DFT results

compound & space group & theory & net magnetic moment [μB/formula unit] \\
\hline
Pt$_2$Al & No. 51 & r2SCAN & 0.00 \\